Calculated properties

Task: estimate the r²SCAN+rVV10 result for a pair of S_Se and Se_S antisite defects in ordered MoSe0.5S1.5 in #156 (charge: 0).
Answer: E_f (close antisite pair) -0.11 eV

Task: estimate the r²SCAN+rVV10 result for a pair of As_Ge and Ge_As antisite defects in GeAs2 in #55 (charge: 0).
Answer: E_f (close antisite pair) 0.67 eV